Computed values

MVS gives a nanosheet of AsNi2Se2 (two monolayers stacked with a 180° twist, selenium above selenium) a DOS near E_F (about ±0.2 eV) of 0.480 states/eV per atom.
GGA-PBEsol predicts that AlMg3Ti4 (P4/mmm, no. 123) has a DOS near E_F (about ±0.2 eV) of 0.896 states/eV per atom, a Voigt–Reuss–Hill shear modulus of 32.48 GPa, a Young's modulus (Voigt–Reuss–Hill average) of 86.17 GPa, a single-crystal elastic constant C11 of 91.13 GPa, a single-crystal elastic constant C12 of 79.77 GPa and a single-crystal elastic constant C13 of 78.40 GPa.
LDA (VWN) gives CNbSnV (P-6m2, no. 187) a DOS near E_F (about ±0.2 eV) of 0.592 states/eV per atom.
TM gives Zr3SnSi (Cmmm) a DOS near E_F (about ±0.2 eV) of 0.795 states/eV per atom.
TM predicts that a (100)-oriented MnPt2Sc surface (I4/mmm, no. 139) (film thickness 6.1 Å) has a DOS near E_F (about ±0.2 eV) of 0.611 states/eV per atom, a spin polarization P close to the Fermi level of -17.69 % and a maximum local spin moment of 4.175 Bohr magnetons.
LDA gives InPdPtSc (F-43m, no. 216) (under biaxial strain of -3.6% in the (111) plane) a DOS near E_F (about ±0.2 eV) of 0.468 states/eV per atom and a mean Fermi velocity ⟨v_F⟩ of 6.625 10⁵ m/s.
HSE predicts that the (0001) surface of Mn (P63/mmc) (9.9 Å film) has a DOS near E_F (about ±0.2 eV) of 0.585 states/eV per atom.
GGA-PBEsol predicts that a (110)-oriented double perovskite Ba2MoO6Y surface (film thickness 5.9 Å) has a DOS near E_F (about ±0.2 eV) of 0.588 states/eV per atom.
vdW-DF-C09 gives ClHSc (R-3m, no. 166) a DOS near E_F (about ±0.2 eV) of 0.206 states/eV per atom.
r²SCAN predicts that Au3Ni4Si (P4/mmm, no. 123) (under 9 GPa pressure) (remark: doubtful: the average over energy may be far from the value at the Fermi level itself, and can even change the other way) has a DOS near E_F (about ±0.2 eV) of 0.797 states/eV per atom.
r²SCAN gives MnIr3 (P-6m2) a DOS near E_F (about ±0.2 eV) of 0.835 states/eV per atom and a mean Fermi velocity ⟨v_F⟩ of 4.971 10⁵ m/s.
HSE gives Ni3InSnSe2 (R-3m) a DOS near E_F (about ±0.2 eV) of 0.326 states/eV per atom.
GAM gives Nb2RhTa3 (P4/mmm, no. 123) (under biaxial strain of +1.5% in the (001) plane) a DOS near E_F (about ±0.2 eV) of 0.881 states/eV per atom.
GGA-PBEsol predicts that a (110)-oriented Al5Fe3 surface (P4/mmm, no. 123) (film thickness 4.1 Å) has a DOS near E_F (about ±0.2 eV) of 0.689 states/eV per atom, a spin polarization P close to the Fermi level of -57.51 % and a maximum local spin moment of 2.015 Bohr magnetons.
BEEF-vdW gives AlCu2InPd2Ti2 (P-4m2, no. 115) a DOS near E_F (about ±0.2 eV) of 0.549 states/eV per atom.
r2SCAN+D4 predicts that AlCu6Mg (P-6m2, no. 187) (remark: doubtful) has a DOS near E_F (about ±0.2 eV) of 0.311 states/eV per atom.
SOGGA gives a (010)-oriented V9W surface (P2_1/m, no. 11) (film thickness 4.2 Å) a DOS near E_F (about ±0.2 eV) of 1.688 states/eV per atom.
BEEF-vdW gives STeTi (Aem2, no. 39) a DOS near E_F (about ±0.2 eV) of 0.494 states/eV per atom.
HSE predicts that rock salt CV (+3.38% shear deformation between [110] and [001]) has a DOS near E_F (about ±0.2 eV) of 0.410 states/eV per atom, a mean Fermi velocity ⟨v_F⟩ of 6.325 10⁵ m/s, a strain energy E_s of 5.688 meV/atom and a σ_shear of 6.737 GPa.
GGA-PBEsol predicts that NbTa4W (C2/m, no. 12) (under biaxial strain of +0.8% in the (010) plane) has a DOS near E_F (about ±0.2 eV) of 1.139 states/eV per atom, a strain energy E_s of 1.958 meV/atom and an average in-plane stress (tensile positive) of 2.289 GPa.
vdW-DF2 predicts that Sn3ZnSe4 (Amm2) (on the lattice of Cd3ZnSe4) has a DOS near E_F (about ±0.2 eV) of 0.278 states/eV per atom.
SOGGA gives RuZn3 (P6_3/mmc, no. 194) a DOS near E_F (about ±0.2 eV) of 0.422 states/eV per atom.
LDA gives Cr3Si-type PtTa3 a DOS near E_F (about ±0.2 eV) of 1.208 states/eV per atom.
r2SCAN-L gives STi2 (P-3m1, no. 164) (fixed Hf2S cell) a DOS near E_F (about ±0.2 eV) of 0.625 states/eV per atom and a mean Fermi velocity ⟨v_F⟩ of 1.906 10⁵ m/s.